DFT results

barium indium oxide Ba3In2O6 (I4/mmm); r2SCAN with HSE06 band edges; p type limit above valence band: 0.45 eV; n type limit below conduction band: -0.31 eV
CdGaON (Pca2_1); r2SCAN with HSE06 band edges; p type limit above valence band: 1.79 eV; n type limit below conduction band: -1.24 eV